Simulation summary

| Crystal | Symmetry | Theory | net magnetic moment [μB per formula unit] |
|---|---|---|---|
| monoclinic Cm(SO4)Cl | P2_1/c, #14 | r2SCAN | 0.00 |
| monoclinic CmO(OH) | P2_1/m, #11 | r2SCAN | 0.00 |